First-principles data

formula & symmetry & case & lab value & functional & vacuum work function [eV] \\
\hline
cubic SrMoO3 & Pm-3m & (110) surface & - & r2SCAN meta-GGA & 3.66 \\
Co$_{4}$Pt$_{5}$ & I4/mmm, tetragonal & (110) surface, outermost layer Co, subsurface 2 Pt & - & r2SCAN meta-GGA & 5.01 \\
MoRh$_{4}$ & I4/m, tetragonal & (110) surface, 8.5-Å-thick slab & - & r2SCAN meta-GGA & 4.47 \\
BaAg$_{2}$VS$_{4}$ & I222, orthorhombic & (011) surface, outermost layer half a plane of Ba, subsurface S & - & r2SCAN meta-GGA & 3.34 \\
BaPd$_{4}$B & Pnma, orthorhombic & (011) surface, outermost layer BaPd, subsurface PdB & - & r2SCAN meta-GGA & 2.54 \\
SrAuP & I-4m2, tetragonal & (100) surface, 4.3-Å-thick slab & - & HSE06 hybrid DFT & 2.62 \\
monoclinic perovskite BiMnO$_{3}$ & C2/c, monoclinic & (001) surface, outermost layer half a plane of O, subsurface BiO & - & r2SCAN meta-GGA & 4.15 \\
Ta$_{4}$RhCo & P4/mcc, tetragonal & (101) surface, 7.8-Å-thick slab & - & r2SCAN meta-GGA & 4.32 \\
NbSn$_{2}$ & I4/mmm, tetragonal & (001) surface, 9.3-Å-thick slab & - & HSE06 hybrid DFT & 3.93 \\
δ-NbN & - & (331) surface, outermost layer Nb, subsurface N & NbN (Fm-3m): work function = 4.72 eV (MOCVD film, few at.% C and O) & r2SCAN meta-GGA & 4.15 \\
L21 MgNi$_{2}$Sn & - & (100) surface, outermost layer 2 Ni, subsurface MgSn & - & r2SCAN meta-GGA & 4.51 \\
MnPd$_{5}$ & P-62m, hexagonal & (0001) surface, outermost layer MnPd$_{2}$, subsurface 3 Pd & - & r2SCAN meta-GGA & 4.84 \\